First-principles data

Q: What does r2SCAN give for K3GdV2O8 [P21/m]?
A: The magnetisation is 0.38 T.

Q: What does r2SCAN give for PdNiCo [#12]?
A: The magnetisation is 0.97 T and the spin polarisation at Fermi level is -65 %.

Q: What does r²SCAN+U give for CoAgF3 [#2]?
A: The magnetisation is 0.50 T.

Task: estimate the r2SCAN result for Ga3MnSc4 [#166].
Answer: magnetisation 0.22 T and spin polarisation at Fermi level -30 %

Q: What does r2SCAN give for MnVTiN [#107]?
A: The magnetisation is 0.17 T and the spin polarisation at Fermi level is 49 %.

Task: estimate the r2SCAN result for Cu3Pd12Ni [#123].
Answer: magnetisation 0.16 T

Task: estimate the r2SCAN result for Ru4Ca3SrO12 [#6].
Answer: magnetisation 0.40 T and spin polarisation at Fermi level -100 %

Q: What does r2SCAN give for Co2Fe6Mn [#12]?
A: The magnetisation is 2.53 T and the spin polarisation at Fermi level is -58 %.